Calculated properties

PET-OMat-S (machine-learned potential) run on Pb2CGe (space group R3m) finished: volume of the conventional unit cell (hexagonal axes, Z = 3) = 277.0 Å³